SCAN0 run on SrPbMgH6 (P3m1), +1.2% shear strain between [0001] and [1-100] finished: absorption edge at α = 10 μm⁻¹ = 4.452 eV, reflectivity at 589 nm = 17.18 %, RI at 589 nm = 2.416, Im(ñ) at 589 nm = 0.000, RI at 193 nm = 2.008, Im(ñ) at 193 nm = 2.132
r²SCAN run on Cd3S2Se (P63mc), at 2 GPa finished: absorption edge at α = 10 μm⁻¹ = 3.155 eV, reflectivity at 589 nm = 19.40 %, RI at 589 nm = 2.558, Im(ñ) at 589 nm = 0.187, RI at 193 nm = 2.316, Im(ñ) at 193 nm = 1.362
r²SCAN run on yttrium indium copper telluride YInCu2Te4 (P2/m) finished: absorption edge at α = 10 μm⁻¹ = 1.534 eV, reflectivity at 589 nm = 36.22 %, RI at 589 nm = 3.598, Im(ñ) at 589 nm = 1.194, RI at 193 nm = 1.444, Im(ñ) at 193 nm = 2.100
r²SCAN run on pyrochlore Lu2Pt2O7, -3.6% biaxial strain in the (111) plane finished: absorption edge at α = 10 μm⁻¹ = 3.140 eV, RI at 589 nm = 2.831, Im(ñ) at 589 nm = 0.003, RI at 193 nm = 1.950, Im(ñ) at 193 nm = 1.166
r²SCAN run on beta-MoSi2, -1.5% uniaxial strain along [11-20] finished: absorption edge at α = 10 μm⁻¹ = 1.362 eV, reflectivity at 589 nm = 55.30 %, RI at 589 nm = 5.587, Im(ñ) at 589 nm = 2.570, RI at 193 nm = 2.537, Im(ñ) at 193 nm = 3.649 [observed: unstrained MoSi2 (C11b, I4/mmm): refractive index = 2.52 (single crystal, at 281.8 nm, in the basal plane, ellipsometry)]
HSE06 run on In3Al5PAs7 (Pm) finished: absorption edge at α = 10 μm⁻¹ = 2.901 eV, reflectivity at 589 nm = 29.26 %, RI at 589 nm = 3.356, Im(ñ) at 589 nm = 0.036, RI at 193 nm = 1.629, Im(ñ) at 193 nm = 2.771
r2SCAN+D3(BJ) run on ordered In0.5Al0.5Cl3 (C2) finished: absorption edge at α = 10 μm⁻¹ = 4.776 eV, reflectivity at 589 nm = 9.383 %, RI at 589 nm = 1.883, Im(ñ) at 589 nm = 0.000, RI at 193 nm = 2.095, Im(ñ) at 193 nm = 0.302
TASK run on ZnHF (Pmn21) finished: absorption edge at α = 10 μm⁻¹ = 4.566 eV, reflectivity at 589 nm = 8.846 %, RI at 589 nm = 1.847, Im(ñ) at 589 nm = 0.000, RI at 193 nm = 1.299, Im(ñ) at 193 nm = 0.696
HSE06 run on calcium nickel fluoride CaNiF6 (R-3), +3.6% biaxial strain in the (11-20) plane finished: absorption edge at α = 10 μm⁻¹ = 4.513 eV, Im(ñ) at 589 nm = 0.000, RI at 193 nm = 2.287, Im(ñ) at 193 nm = 0.032
PBEsol run on PbS (I4/mmm) (remark: doubtful) finished: absorption edge at α = 10 μm⁻¹ = 0.945 eV, Im(ñ) at 589 nm = 1.373
HSE06 run on cesium potassium thallium chloride CsK2TlCl4 (P2/m), +1.5% biaxial strain in the (010) plane finished: absorption edge at α = 10 μm⁻¹ = 5.306 eV, reflectivity at 589 nm = 6.691 %, RI at 589 nm = 1.698, Im(ñ) at 589 nm = 0.000, RI at 193 nm = 1.990, Im(ñ) at 193 nm = 0.853
PBEsol run on MnMoO4 (P4/nbm), on the lattice of CaMoO4 finished: absorption edge at α = 10 μm⁻¹ = 2.632 eV, reflectivity at 589 nm = 24.87 %, RI at 589 nm = 2.974, Im(ñ) at 589 nm = 0.207, RI at 193 nm = 2.019, Im(ñ) at 193 nm = 1.378 [observed: unstrained MnMoO4 (C2/m): refractive index = 2.11 (mean index, strongly birefringent)]
HSE06 run on ilmenite ZnSnO3, +0.75% shear strain between [11-20] and [0001] finished: absorption edge at α = 10 μm⁻¹ = 4.546 eV, reflectivity at 589 nm = 10.60 %, RI at 589 nm = 1.966, Im(ñ) at 589 nm = 0.000, RI at 193 nm = 2.164, Im(ñ) at 193 nm = 0.415
HSE06 run on rhombohedral KNbO3 (R3m) finished: absorption edge at α = 10 μm⁻¹ = 4.818 eV, RI at 589 nm = 2.122, Im(ñ) at 589 nm = 0.000 [observed: KNbO3 (Amm2): refractive index = 2.33 (at 633 nm)]